First-principles data

With DFT-r2SCAN, we obtain for Ho2Pd2Pb (P4/mbm) a superconducting gap Δ neglecting 4f magnetic moments of 0.024 meV, a London penetration length excluding 4f moments of 53 nm, a SC coherence length (4f electrons treated as nonmagnetic) of 3700 nm, an electronic specific heat coefficient γ including electron-phonon enhancement of 7.9 mJ/(K² mol of formula units), an electronic density of states N(E_F) for both spin directions of 0.48 per eV per atom and a plasma frequency of 4.4 eV.